Mg6HgS6Se [R3m] by HSE06 -> volume of the unit cell (hexagonal axes, Z = 3) 993.3 Å³, volume per atom 23.65 Å³